First-principles data

- FrAgCu2S2 (C2/c), P-1 order: LAK (remark: doubtful: it includes the strain energy of another functional's geometry) configurational energy relative to the ordered C2/m structure containing 67% unlike pairs 0.686 meV per atom